Simulation summary

Hf(CN2)2 [C2/c] by r²SCAN → unit cell volume (Z = 4) 457.2 Å³
CsO8S2V [C2/m, #12] by r²SCAN → unit cell volume (24 atoms) 370.5 Å³